Simulation summary

formula	space group	theory	result
ScFe6Co6	R-3m	r²SCAN	ρ 7.81 g/cm3; decomposition energy ΔEd (compound minus competing phases) 58 meV atom⁻¹; energy of cohesion 4.82 eV atom⁻¹; density of states at the Fermi level 0.39 per eV per atom
K2CoH6	I4/mmm	r²SCAN	ρ 1.87 g/cm3; decomposition energy ΔEd (compound minus competing phases) 91 meV atom⁻¹; energy of cohesion 2.43 eV atom⁻¹
TbPt2Al	R-3m	PBE	ρ 13.13 g/cm3; decomposition energy ΔEd (compound minus competing phases) -2 meV atom⁻¹; density of states at the Fermi level 0.32 per eV per atom
LiTaOF4	C2	r2SCAN+rVV10	ρ 5.21 g/cm3; energy of cohesion 5.73 eV atom⁻¹
alpha-caesium lead iodide	-	r2SCAN+rVV10	ρ 4.86 g/cm3; decomposition energy ΔEd (compound minus competing phases) 59 meV atom⁻¹; energy of cohesion 2.79 eV atom⁻¹
GdNb2B2H4	Cmmm	r²SCAN	ρ 7.32 g/cm3; energy of cohesion 4.85 eV atom⁻¹; density of states at the Fermi level 0.291 per eV per atom
C2H2N3Cl	Cmc21	r2SCAN+D4	ρ 1.62 g/cm3; decomposition energy ΔEd (compound minus competing phases) 466 meV atom⁻¹
CsAl2Cl7	C2	r2SCAN+rVV10	ρ 2.56 g/cm3; decomposition energy ΔEd (compound minus competing phases) 27 meV atom⁻¹; energy of cohesion 3.75 eV atom⁻¹